With GGA-PBEsol, we obtain for tetragonal BrK2ORb [#123] a unit cell volume (5 atoms) of 146.6 Å³ and a volume per atom of 29.32 Å³.